DFT results

SevenNet-0 (machine-learned potential) gives L12 ScIn₃ a conventional cell volume (4 atoms) of 93.63 Å³.